Computed values

With MACE-MPA-0 (machine-learned potential), we obtain for AlCdCuMn (P4mm) a cell volume of 59.89 Å³ and a number of formula units Z of 1.